Task: estimate the r2SCAN result for Zr₃AsS₄ in #166.
Answer: cell volume (hexagonal axes) 555.4 Å³ and number of atoms in the cell 24